Calculated properties

r2SCAN shifted to the HSE06 gap predicts that CoCaLiH6 (space group F-43m) has an onset of direct absorption at 10 per μm of 6.32 eV, a direct absorption at 589 nm of 0.00 per μm and an efficiency of an ideal solar cell 0.5 μm thick by direct absorption of 0.0 %.

r2SCAN shifted to the HSE06 gap gives TiCu3NaS4 (space group P-43m) an onset of direct absorption at 10 per μm of 3.30 eV, a direct absorption at 589 nm of 0.00 per μm and an efficiency of an ideal solar cell 0.5 μm thick by direct absorption of 2.3 %.